Simulation summary

## CsNp2F8 [C2/m]
r2SCAN+U results
F 2p orbital occupancy per atom: 5.5
normalized first moment of the occupied F 2p projected density of states about EF: -5.35 eV

## C10H13NO [P1]
r2SCAN+rVV10 results
effective mass of electrons: 2.00 m0